Calculated properties

AuS in C2/m | r2SCAN+rVV10 | rms displacement along one axis at 298 K (Au) 0.116 Å | rms displacement along one axis at 298 K (S) 0.112 Å
skutterudite CoAs₃ in Im3̄ | r²SCAN | rms displacement along one axis at 298 K (Co) 0.055 Å | rms displacement along one axis at 298 K (As) 0.064 Å
CeSe₂S in P2₁/m | r2SCAN+rVV10 | rms displacement along one axis at 298 K (Ce) 0.097 Å | rms displacement along one axis at 298 K (Se) 0.131 Å | rms displacement along one axis at 298 K (S) 0.101 Å
Ba₂HfVO₆ in I4/mmm | r2SCAN+U | rms displacement along one axis at 298 K (Ba) 0.071 Å | rms displacement along one axis at 298 K (Hf) 0.055 Å | rms displacement along one axis at 298 K (V) 0.059 Å | rms displacement along one axis at 298 K (O) 0.078 Å
Na₃BeAlSi₂O₈ in P2₁2₁2 | r²SCAN | rms displacement along one axis at 298 K (Na) 0.112 Å | rms displacement along one axis at 298 K (Be) 0.079 Å | rms displacement along one axis at 298 K (Al) 0.071 Å | rms displacement along one axis at 298 K (Si) 0.068 Å | rms displacement along one axis at 298 K (O) 0.091 Å
V₂Cr₂C₃ in C2/m | r²SCAN | rms displacement along one axis at 298 K (V) 0.054 Å | rms displacement along one axis at 298 K (Cr) 0.059 Å | rms displacement along one axis at 298 K (C) 0.060 Å
skutterudite IrAs₃ | r²SCAN | rms displacement along one axis at 298 K (Ir) 0.051 Å | rms displacement along one axis at 298 K (As) 0.061 Å
Ba₂Sr(BO₃)₂ in C2/m | r²SCAN | rms displacement along one axis at 298 K (Ba) 0.095 Å | rms displacement along one axis at 298 K (Sr) 0.086 Å | rms displacement along one axis at 298 K (B) 0.085 Å | rms displacement along one axis at 298 K (O) 0.108 Å
KYP₂O₇ in P2₁/c | r²SCAN | rms displacement along one axis at 298 K (K) 0.178 Å | rms displacement along one axis at 298 K (Y) 0.089 Å | rms displacement along one axis at 298 K (P) 0.096 Å | rms displacement along one axis at 298 K (O) 0.133 Å
Ba₂MnZrSe₅ in Cmc2₁ | r2SCAN+rVV10 | rms displacement along one axis at 298 K (Ba) 0.112 Å | rms displacement along one axis at 298 K (Mn) 0.124 Å | rms displacement along one axis at 298 K (Zr) 0.109 Å | rms displacement along one axis at 298 K (Se) 0.107 Å
MgZn₃S₄ in I4̄2m | r²SCAN | rms displacement along one axis at 298 K (Mg) 0.105 Å | rms displacement along one axis at 298 K (Zn) 0.104 Å | rms displacement along one axis at 298 K (S) 0.093 Å
HfZr₂S₆ in C2/m | r2SCAN+rVV10 | rms displacement along one axis at 298 K (Hf) 0.092 Å | rms displacement along one axis at 298 K (Zr) 0.097 Å | rms displacement along one axis at 298 K (S) 0.089 Å
YbMgNiH₄ in P2₁3 | r²SCAN | rms displacement along one axis at 298 K (Yb) 0.158 Å | rms displacement along one axis at 298 K (Mg) 0.102 Å | rms displacement along one axis at 298 K (Ni) 0.094 Å | rms displacement along one axis at 298 K (H) 0.164 Å
Zn₄B₆O₁₂S in I4̄3m | r²SCAN | rms displacement along one axis at 298 K (Zn) 0.072 Å | rms displacement along one axis at 298 K (B) 0.061 Å | rms displacement along one axis at 298 K (O) 0.067 Å | rms displacement along one axis at 298 K (S) 0.073 Å
CaBi₂ in Cmcm | r2SCAN+rVV10 | rms displacement along one axis at 298 K (Ca) 0.124 Å | rms displacement along one axis at 298 K (Bi) 0.118 Å
Y₃MoO₆ in R3̄ | r2SCAN+U | rms displacement along one axis at 298 K (Y) 0.064 Å | rms displacement along one axis at 298 K (Mo) 0.059 Å | rms displacement along one axis at 298 K (O) 0.077 Å